| Crystal | Symmetry | System | measured | Theory | Remark | Result |
|---|---|---|---|---|---|---|
| intermetallic Ta7Fe | Im-3m | - | - | PET-OMat-S (machine-learned potential) | - | E_f 0.03 eV/atom |
| intermetallic Mg2Ni3Zn | R-3m | - | - | r²SCAN | - | average Mg Bader charge 1.58 e; average Ni Bader charge -0.93 e; average Zn Bader charge -0.36 e |
| CdBeS2 | P-4m2 | at 300 K | - | r²SCAN | - | median mean free path of heat-carrying phonons 74 nm; median group velocity vg of the heat carriers 2.7 km s⁻¹; median relaxation time of heat-carrying phonons 29 ps |
| Ni5Al4As2 | P-3m1 | (0001) surface, no spin | - | r²SCAN | - | electron work function 4.87 eV |
| MgBeSe2 | Pmn21 | - | - | r²SCAN+rVV10 | - | magnetization M 0.00 Bohr magnetons per atom |
| ScMgZr2 | P4/mmm | - | - | r²SCAN | - | DOS at EF 1.27 per eV per atom |
| CaTiRhAgBi3 | P4/nmm | - | - | r²SCAN | - | E_f -0.36 eV/atom |
| cobalt vanadium sulfide (CoV2S4) | C2/m | - | - | r²SCAN | - | DOS at EF 0.058 per eV per atom |
| intermetallic Tm3Ni2Ga9 | Immm | - | - | r²SCAN | 4f moments left out | magnetization M 0.00 Bohr magnetons per atom |
| Rh5Sn3 | Cmmm | - | - | optB88-vdW | - | calculated band-gap energy 0.00 eV |
| Y6MgSi2S14 | P3 | - | Y6MgSi2S14 (hexagonal, P63): density = 3.745 g/cm³ (single crystal, calculated from X-ray cell) | r²SCAN | - | volumetric mass density 3.68 g/cc; decomposition energy ΔEd (compound minus competing phases) -4 meV atom⁻¹; cohesive energy 5.28 eV/atom |
| lithium aluminum selenide (LiAlSe2) | Pna2_1 | holes | - | r²SCAN + SOC | - | maximum power factor divided by relaxation time at 300 K 6.5 ×10¹⁰ W/(m K² s); maximum power factor divided by relaxation time at 600 K 14 ×10¹⁰ W/(m K² s) |
| barium silver selenide (BaAgSe2) | P4/nmm | - | - | r²SCAN+rVV10 | - | spectral width of the hyperbolic regime 1.54 eV; avg. Im ε_inter for λ from 800 to 2500 nm 0.23 |
| barium zirconium ruthenium oxide (Ba2ZrRuO6) | Fm-3m | dilute O-site N | - | r²SCAN | with a chemical potential of -2.23 eV for the replaced atom | solution energy referenced to the solute's elemental chemical potential 1.48 eV |
| AsTeCl | C2/m | - | - | rVV10 | - | volume per atom 28.1 Å3/atom |
| HZO (HfZrO4) | Pc | pair made of Hf-site Sc and Hf-site Y, chemically ordered alloy | - | r²SCAN | - | metastable charge-state transition level (0/-1) referenced to the VBM -0.01 eV; metastable charge-state transition level (-1/-2) referenced to the VBM 0.33 eV |
| V2Pd | Cmcm | - | - | PET-OMAD-S (machine-learned potential) | - | Hill-averaged shear modulus GH 61.94 GPa; Young's modulus (Voigt–Reuss–Hill average) 168.5 GPa; highest Γ-point phonon frequency of the simulation cell 281.2 cm-1; energy relative to the ordered Fmmm structure 16.39 meV atom⁻¹; ν_VRH 0.360; longitudinal sound velocity vl (polycrystalline) 5.737 km s⁻¹ |
| Cu3VO3Te | R3m | - | - | r²SCAN | - | effective mass of electrons 2.73 m_e |
| lanthanum niobium fluoride (LaNbF7) | P2_1/c | - | - | r²SCAN+rVV10 | - | E_f -3.80 eV/atom |
| V5GeSi2 | I4/mcm | - | - | r²SCAN | - | C_abs/V of a small sphere in water (400–700 nm) 15 μm²/μm³; C_abs/V of a small sphere in water (700–1350 nm) 5.1 μm²/μm³ |
| B2 NiAl | Pm-3m | - | - | r²SCAN | - | 1D u_rms(Ni) at 298 K 0.079 Å; 1D u_rms(Al) at 298 K 0.072 Å |
| C10H12CdN4O4 | P-1 | O-site S, chemical potentials from equilibrium with the compound's decomposition products, position 2i, (x, y, z) = (0.13, 0.29, 0.89) | - | r²SCAN+rVV10 with HSE06 band edges | further charges may be stable | defect formation energy with EF halfway between the VBM and CBM 1.75 eV |
| open-framework Si (Si24) | Cmcm | at 600 K | - | r²SCAN | - | median mean free path of heat-carrying phonons 180 nm; median group velocity vg of the heat carriers 4.4 km s⁻¹; median relaxation time of heat-carrying phonons 35 ps |
| intermetallic HfZrNb4 | F-43m | - | - | r²SCAN | - | magnetic polarization J 0.082 T; degree of spin polarisation at the Fermi energy -21 % |